Compound, Symmetry, Case, Functional, Phonon frequency at which cumulative κ_lat reaches 50% of the total [cm-1], Phonon frequency at which cumulative κ_lat reaches 90% of the total [cm-1]
Ga2TeSeS, Cc, at 600 K, r2SCAN+rVV10, 35, 69
Cu3NbTe2Se2, Cmm2, at 300 K, r2SCAN+rVV10, 36, 67
NaScSi2O6 pyroxene, -, at 300 K, r2SCAN, 82, 379
SrAuF6, P-1, at 300 K, r2SCAN, 58, 359
CsLuSe2, R-3m, at 300 K, r2SCAN+rVV10, 46, 96
CdPt3O6, Cmmm, at 600 K, r2SCAN, 64, 199
spinel Y2CdSe4, -, at 600 K, r2SCAN+rVV10, 25, 95
Au3SbS3, R3c, at 300 K, r2SCAN, 22, 77
PtSiSb, P21/c, at 600 K, r2SCAN, 61, 103
Ca2LaInTe4, P2/m, at 300 K, r2SCAN+rVV10, 38, 78
CuInSe2, I-42m, at 300 K, r2SCAN+rVV10, 31, 60
L12 Fe3Ga, -, at 600 K, r2SCAN, 151, 232